First-principles data

MgHfN2 (space group R-3m); DFT (PBE); total magnetic moment per formula unit: 0.00 μB